Calculated properties

r²SCAN+D3(BJ) run on Mg3LuSc2N3O3 in C2/m finished: harmonic mean of the directional hole effective masses = 0.314 m₀
r²SCAN+D3(BJ)-ATM run on SrCaMgN6C6O6 in R3 finished: harmonic mean of the directional hole effective masses = 2.694 m₀, maximum phonon frequency at Γ (simulation cell) = 1580 1/cm, ΔE_mix vs. R-3 Ca2MgN6C6O6 and R-3 Sr2MgN6C6O6 = 2.280 meV atom⁻¹
OFR2 run on KNa2Au3P2 in R-3m finished: harmonic mean of the directional hole effective masses = 0.170 m₀
r²SCAN+D3(BJ) run on Lu2S3 in Pnma finished: harmonic mean of the directional hole effective masses = 0.538 m₀
r²SCAN run on MgPbCdO2ICl in Cm (remark: doubtful) finished: harmonic mean of the directional hole effective masses = 0.836 m₀
GGA-PBEsol run on RbTl2TaO4 in Cm finished: harmonic mean of the directional hole effective masses = 1.303 m₀
LDA run on BaBrI in P-62m finished: harmonic mean of the directional hole effective masses = 0.701 m₀
LDA run on Sr3Sc2Cu2O5Se2 in I4/mmm finished: harmonic mean of the directional hole effective masses = 0.770 m₀
SCAN run on ordered Cs0.5K0.5CaSb in P4mm (remark: doubtful) finished: harmonic mean of the directional hole effective masses = 1.117 m₀
r²SCAN run on ordered Mg0.75Zn0.25Se0.5Te0.5 in C2 finished: harmonic mean of the directional hole effective masses = 0.540 m₀, maximum phonon frequency at Γ (simulation cell) = 295.2 1/cm, ΔE_mix vs. I-42d Zn2SeTe and I-42d Mg2SeTe = 10.17 meV atom⁻¹
rVV10 run on Mg2VI6 in C2/m finished: harmonic mean of the directional hole effective masses = 2.868 m₀, VRH shear modulus G = 11.03 GPa, Young's modulus (Voigt–Reuss–Hill average) = 28.10 GPa, maximum atom-resolved spin moment = 2.739 Bohr magnetons, VRH Poisson's ratio = 0.274
GGA-PBEsol run on Pb7Se5Te2 in R3m finished: harmonic mean of the directional hole effective masses = 0.486 m₀
OFR2 run on Na2YBiO4 in P2/m finished: harmonic mean of the directional hole effective masses = 1.022 m₀
r²SCAN run on CuAgAsO3 in Pc (remark: doubtful) finished: harmonic mean of the directional hole effective masses = 2.118 m₀
GGA-PBEsol run on ordered CsCaP0.5As0.5 in I-4m2 finished: harmonic mean of the directional hole effective masses = 1.038 m₀, total energy with respect to the P4mm-ordered phase = -0.481 meV atom⁻¹
r²SCAN run on MgAg2GeSe4 in Ama2 finished: harmonic mean of the directional hole effective masses = 0.294 m₀, median optical excitation energy = 4.540 eV, total energy with respect to the I-4-ordered phase = 11.75 meV atom⁻¹
BEEF-vdW run on Ag2CS3 in P21/m (remark: doubtful) finished: harmonic mean of the directional hole effective masses = 0.585 m₀
GGA-PBEsol run on CaLa2PbO6 in R-3 finished: harmonic mean of the directional hole effective masses = 1.261 m₀, median optical excitation energy = 7.129 eV
rev-vdW-DF2 run on ordered W0.75Mo0.25SeTe in Cm, -1% axial strain in the [100] direction finished: harmonic mean of the directional hole effective masses = 1.247 m₀, E_strained − E_unstrained = 0.384 meV atom⁻¹, σ (uniaxial, tension positive) = -0.458 GPa
optB86b-vdW run on Cs2NaTa3O9 in P-3m1 (remark: doubtful) finished: harmonic mean of the directional hole effective masses = 1.493 m₀
r²SCAN run on Cs2H2Te in C2/c, (010) biaxial strain, ε = +1% (remark: doubtful) finished: harmonic mean of the directional hole effective masses = 2.108 m₀
rMS-RPBEl run on Fr2BaCl4 in I4/mmm (remark: doubtful) finished: harmonic mean of the directional hole effective masses = 5.155 m₀
mTASK run on ordered Ge0.3Si0.7 in I-4m2 finished: harmonic mean of the directional hole effective masses = 0.202 m₀
r²SCAN+D3(BJ)-ATM run on LiBiTi2O6 in P4mm finished: harmonic mean of the directional hole effective masses = 0.556 m₀